NaAuF4 (I4/mcm), Sn substituting for Au, 1 in 4 | MACE-MPA-0 (machine-learned potential) | substitution energy -5.37 eV